Calculated properties

Crystal & Symmetry & Case & Method & Result \\
\hline
orthorhombic francium lithium copper chloride FrLiCu2Cl4 & I222, no. 23 & - & r2SCAN+rVV10 & hull distance 56 meV per atom; mass per unit volume 3.74 g cm⁻³; formation energy per atom including spin-orbit coupling -1.382 eV atom⁻¹ \\
monoclinic Mg2Cd3S3Se2 & Cm, no. 8 & P atom occupying a S lattice site (next to 1 Cd and 3 Mg), 1 in 9 & BEEF-vdW & total magnetization of the cell 1 μ_B; largest local spin magnetic moment μ_spin 0.280 μ_B \\
hexagonal iron tungsten nitride FeWN2 & P63/mmc, no. 194 & - & r²SCAN & size of the spin moment per iron atom with spin-orbit interaction included 3.36 μ_B \\
orthorhombic scandium zirconium oxide Sc2ZrO & Cmmm, no. 65 & neutral vacant O site, 36-atom cell & r²SCAN & mean outward NN displacement Δr around the defect 0.041 Å; maximum host-atom displacement 0.106 Å \\
Cu2SnTe3 & Fdd2 & - & r2SCAN+rVV10 & mean Bader charge on copper atoms 0.20 e; mean Bader charge on tin atoms 0.73 e; mean Bader charge on tellurium atoms -0.38 e \\
triclinic barium silver lead fluoride BaAgPb2F8 & P-1, no. 2 & - & HSE06 & calculated minimum direct band gap 2.51 eV; calculated E_g (with SOC) 2.46 eV \\
tetragonal barium platinum gallium antimonide Ba2Pt4GaSb3 & P-4m2, no. 115 & - & r²SCAN & enthalpy of formation -0.89 eV atom⁻¹ \\
monoclinic potassium erbium yttrium selenide K3ErY2Se6 & C2/m, no. 12 & - & r2SCAN+rVV10 & electron band mass 0.53 m_e \\
Ba2AgAu3 & Fmmm & - & r²SCAN & C44 15.8 GPa; C55 20.8 GPa; C66 21.2 GPa \\
orthorhombic Ca2SiN2 & Cmce, no. 64 & - & r²SCAN & C11 160 GPa; C12 54.4 GPa; C13 42.8 GPa; C22 191 GPa; C23 54.3 GPa; C33 167 GPa \\
monoclinic NiTeO4 & P21/c, no. 14 & (10-1) face & r2SCAN+U & specific surface energy 1.14 J m-2 \\
monoclinic KNBr & C2/m, no. 12 & - & r2SCAN+rVV10 shifted to the HSE06 gap & long-wavelength limit of the optical refractive index n_∞ 1.55; high-frequency dielectric constant 2.41; refractive index n (λ = 589 nm) 1.57; long-wavelength refractive-index anisotropy 0.057; birefringence Δn at 589 nm 0.059; Abbe number (ν_d) 36 \\
orthorhombic WMoSiGe3 & Amm2, no. 38 & - & r²SCAN & near-Fermi-level density of states (DOS, window half-width ≈ 0.2 eV) 0.129 states/eV per atom; free-carrier plasma energy averaged over all directions 2.328 eV; ρ × λ (directional average) 54.68 10⁻¹⁶ Ω m² \\
monoclinic CoOF3 & C2/m, no. 12 & - & r2SCAN+U+rVV10 shifted to the HSE06 gap & long-wavelength limit of the optical refractive index n_∞ 1.71; high-frequency dielectric constant 2.91; refractive index n (λ = 589 nm) 1.78; long-wavelength refractive-index anisotropy 0.141; birefringence Δn at 589 nm 0.230; Abbe number (ν_d) 8.0 \\
trigonal cesium thallium cerium fluoride CsTlCeF6 & P312, no. 149 & - & r²SCAN & VB1–VB2 splitting 1.15 eV \\
monoclinic FeAsSe & P21/c, no. 14 & - & r²SCAN & rms atomic displacement of iron per Cartesian direction at 0 K 0.035 Å; rms atomic displacement of arsenic per Cartesian direction at 0 K 0.036 Å; rms atomic displacement of selenium per Cartesian direction at 0 K 0.034 Å \\
monoclinic yttrium platinum boride YPt2B2 & C2/c, no. 15 & - & r²SCAN & ρλ along the worst axis 28.7 ×10⁻¹⁶ Ω m² \\
tetragonal barium copper fluoride Ba2CuF6 & I4/mmm, no. 139 & - & r2SCAN and HSE06 & frequency of the highest polar LO mode 581 cm-1 \\
monoclinic titanium palladium antimonide TiPd8Sb2 & C2/m, no. 12 & - & r²SCAN & ε_2^inter(0.5 eV) 68; ε_2^inter(0.75 eV) 50; ε_2^inter(1 eV) 41; ε_2^inter(1.25 eV) 34; ε_2^inter(1.5 eV) 33; ε_2^inter(2 eV) 27 \\
orthorhombic cesium sodium zirconium sulfide CsNaZrS3 & Cmcm, no. 63 & - & r2SCAN+rVV10 & effective hole mass along the crystallographic c axis 0.59 m_e; m_h* (∥ b) 2.0 m_e; m*_h,a 16 m_e \\
Mg3CdSe4 & P-43m & electrons & HSE06 with spin–orbit coupling & peak relaxation-time-normalized power factor at 300 K 1.8 ×10¹⁰ W/(m K² s); peak relaxation-time-normalized power factor at 600 K 4.9 ×10¹⁰ W/(m K² s); peak relaxation-time-normalized power factor at 900 K 8.7 ×10¹⁰ W/(m K² s) \\
diamond cubic Si & - & Bi–In complex (Bi_Si–In_Si) & HSE06 & total magnetization for charge state q = 0 0 μ_B \\
tetragonal MgPd14Sn intermetallic & P4/mmm, no. 123 & - & r²SCAN & average interband ε₂ between 800 and 2500 nm 49 \\
K2Sr2USe6 & C2/m & - & r2SCAN+rVV10 & average Bader volume of K 22.5 Å^3; average Bader volume of Sr 19.6 Å^3; average Bader volume of U 18.8 Å^3; average Bader volume of Se 41.8 Å^3 \\